First-principles data

At the r²SCAN level, cubic Nb2WMn (#225) shows a lightness in the CIE L*a*b* color space of 84, a color coordinate a* of -1, a CIELAB b* (+ yellow, − blue) of 8 and a chroma in the CIE L*a*b* colour space of 8.
According to r²SCAN, Sr2Zn2O2TeS (P3m1) has a max. EO coefficient rij of 2.39 pm/V, a maximum electro-optic figure of merit n³r of 21.0 pm/V and a largest n³r divided by the dielectric constant along the field of 2.16 pm/V.
According to r²SCAN, from the elastic constants, BiVO4 (I41/acd) has a polycrystalline longitudinal sound velocity of 4.26 km/s, a transverse elastic wave velocity vt of the polycrystalline material of 2.17 km/s and a Debye characteristic temperature from elastic data of 287 K.
At the r²SCAN level, hexagonal ZnWN2 (#194) shows a me* of 0.48 m_e.
At the r²SCAN+rVV10 shifted to the HSE06 gap level, TlInCl4 (I41/amd) shows a threshold energy for direct absorption of 1 per micrometer of 4.56 eV, a calculated blueshift of the absorption onset from the bandgap of 0.05 eV, a threshold energy for direct absorption of 10 per micrometer of 4.63 eV, an α_dir(589 nm) of 0.00 per μm and an ideal solar cell efficiency for a 0.5 μm thick absorber with direct absorption only of 0.0 %.
At the r²SCAN level, orthorhombic Sr2ZnRuO5 (#36) shows a hull distance of 63 meV per atom, a cohesive energy of 4.97 eV atom⁻¹ and a mass density of 5.94 g/cm^3.
At the r²SCAN level, monoclinic FeGe2 (#12) shows a density of states within about 0.2 eV of the Fermi energy of 0.326 states/eV per atom, a near-EF spin polarization of -6.53 % and a max. atomic spin moment ms of 1.409 μB. Experimentally, FeGe2 (I4/mcm) has an ordered moment of 1 μB (for Fe, 4.2 K, approximate).
At the r²SCAN level, tetragonal Mg3Sn5 (#123) shows a Sn 5s contribution to N(EF) in states per eV per Sn atom of 0.076 and a Sn 5p contribution to N(EF) in states per eV per Sn atom of 0.53.